Computed values

When Sc2MgPd4Ga in R-3m is calculated with r2SCAN, the hull distance is 11 meV/atom, the E$_{coh}$ is 4.48 eV/atom, the electronic density of states at the Fermi level N(E$_{F}$) is 0.51 per eV per atom, the γ$_{bare}$ is 9.60 mJ/(mol K²) and the density is 7.74 g/cm^3.

When Rb(O$_{2}$)$_{2}$ in Cmce, no. 64 is calculated with r2SCAN, the hull distance is 0.0 meV/atom, the E$_{coh}$ is 3.00 eV/atom, the electronic density of states at the Fermi level N(E$_{F}$) is 0.39 per eV per atom, the γ$_{bare}$ is 4.60 mJ/(mol K²) and the density is 2.62 g/cm^3.

We ran r2SCAN on HfTiZn2 in P4/mmm and found that its hull distance is 24 meV/atom, its E$_{coh}$ is 3.73 eV/atom, its electronic density of states at the Fermi level N(E$_{F}$) is 0.24 per eV per atom, its γ$_{bare}$ is 2.24 mJ/(mol K²), its density is 9.03 g/cm^3 and its heat of formation with spin-orbit effects included is -0.230 eV/atom.

When Yb$_{2}$OsB$_{6}$ in Pbam, no. 55 is calculated with r2SCAN, the hull distance is 0.0 meV/atom, the E$_{coh}$ is 6.11 eV/atom, the electronic density of states at the Fermi level N(E$_{F}$) is 0.78 per eV per atom, the γ$_{bare}$ is 16.47 mJ/(mol K²), the density is 10.71 g/cm^3 and the heat of formation with spin-orbit effects included is -0.653 eV/atom.